DFT-r2SCAN run on Cr4SnS8 (F-43m), at 300 K finished: cutoff frequency for 50% of the phonon heat transport in 100 nm grains = 71 cm^-1, cutoff frequency for 90% of the phonon heat transport in 100 nm grains = 154 cm^-1
r2SCAN+rVV10 run on 3R-Lu2CCl2, under 3 GPa pressure finished: calculated direct gap Eg,dir = 1.247 eV